According to DFT-r2SCAN, trigonal Ti4TaCrC4 [P3m1] has a density of states within about 0.2 eV of the Fermi level of 0.460 states/eV per atom and a spin polarisation near the Fermi level of -1.34 %.
According to r2SCAN+rVV10, the (010) surface plane of monoclinic Cd3Tl2Sb3 [C2/m] (Cd3Tl2Sb3-terminated, with Cd3Tl2Sb3 beneath, from the bulk band edges) has a surface ionization energy of 4.5 eV.
At the r2SCAN+rVV10 level, Pt2Si(112) (I4/mmm) grown on B(11-20) (R-3m) shows a shortest distance across of 2.01 Å and an interface dipole of 1.04 eV.
At the DFT-r2SCAN level, cubic MgHfCuZn [F-43m] shows a states at Fermi level with spin-orbit coupling of 0.38 per eV per atom and a cohesive energy with spin-orbit coupling of 3.44 eV/atom.